DFT results

Compound & Symmetry & Case & Method & Photoluminescence (PL) emission energy of divalent manganese from r2SCAN with a Hubbard U correction [eV] \\
\hline
CdRbF$_{3}$ & I4/mcm, #140 & - & r2SCAN+U, scaled to measurement & 2.17 \\
olivine-type GaYCaO$_{4}$ & - & ion: Mn2+, site: Y & r2SCAN+U, scaled to measurement & 2.15 \\